Computed values

MgCd2ZnTe4 in I-4 by r2SCAN (remark: signs depend on the cell's orientation) => SHG coefficient d14 -41.4 pm/V, SHG coefficient d31 -1.28 pm/V
ordered Mg0.5Zn0.5Se in Cm, monoclinic by r2SCAN (remark: signs depend on the cell's orientation) => SHG coefficient d11 10.5 pm/V, SHG coefficient d32 -8.71 pm/V, SHG coefficient d13 -5.95 pm/V, SHG coefficient d12 -4.73 pm/V, SHG coefficient d31 3.98 pm/V, SHG coefficient d33 3.58 pm/V
ordered ZnW0.5Mo0.5N2 in P-6m2, hexagonal by r2SCAN (remark: signs depend on the cell's orientation) => SHG coefficient d22 -6.75 pm/V
ordered Ba0.75Sr0.25Si2O2N2 in P1, triclinic by r2SCAN (remark: signs depend on the cell's orientation) => SHG coefficient d14 -0.04 pm/V, SHG coefficient d31 0.02 pm/V, SHG coefficient d22 -0.02 pm/V, SHG coefficient d23 0.00 pm/V
silver gallium germanium sulfide in I-4, tetragonal by r2SCAN (remark: signs depend on the cell's orientation) => SHG coefficient d14 -19.5 pm/V, SHG coefficient d31 8.30 pm/V
SrAl4S7 in Pmn21 by r2SCAN (remark: signs depend on the cell's orientation) => SHG coefficient d33 -5.12 pm/V, SHG coefficient d31 1.87 pm/V, SHG coefficient d32 1.78 pm/V
LiNdTi2O6 in Pmc21 by r2SCAN (remark: signs depend on the cell's orientation) => SHG coefficient d33 18.2 pm/V, SHG coefficient d31 7.76 pm/V, SHG coefficient d32 0.64 pm/V
Zn4B6O12S in I-43m, cubic by r2SCAN (remark: signs depend on the cell's orientation) => SHG coefficient d14 0.82 pm/V
SrMgSF2 in P4mm, tetragonal by r2SCAN (remark: signs depend on the cell's orientation) => SHG coefficient d33 1.61 pm/V, SHG coefficient d31 -0.82 pm/V
KLaSi(CN2)4 in P21212, orthorhombic by r2SCAN (remark: signs depend on the cell's orientation) => SHG coefficient d14 -1.12 pm/V
La3CuGeSe7 in P63, hexagonal by r2SCAN (remark: signs depend on the cell's orientation) => SHG coefficient d31 -15.5 pm/V, SHG coefficient d33 14.3 pm/V
KZn4Sb3O12 in R3 by r2SCAN (remark: signs depend on the cell's orientation) => SHG coefficient d33 1.67 pm/V, SHG coefficient d11 0.91 pm/V, SHG coefficient d31 -0.88 pm/V, SHG coefficient d22 -0.32 pm/V
Rb2Se2 in P-62m, hexagonal by r2SCAN (remark: signs depend on the cell's orientation) => SHG coefficient d11 0.34 pm/V
BiZn2ScO6 in R3, rhombohedral by r2SCAN (remark: signs depend on the cell's orientation) => SHG coefficient d31 -8.67 pm/V, SHG coefficient d22 -3.50 pm/V, SHG coefficient d33 2.13 pm/V, SHG coefficient d11 2.07 pm/V
Zn3Al2Se6 in R3, rhombohedral by r2SCAN (remark: signs depend on the cell's orientation) => SHG coefficient d33 14.4 pm/V, SHG coefficient d31 -7.07 pm/V, SHG coefficient d11 -2.65 pm/V, SHG coefficient d22 -0.11 pm/V
Hf2Sb2S7 in Imm2, orthorhombic by r2SCAN (remark: signs depend on the cell's orientation) => SHG coefficient d33 -27.9 pm/V, SHG coefficient d31 25.6 pm/V, SHG coefficient d32 -17.1 pm/V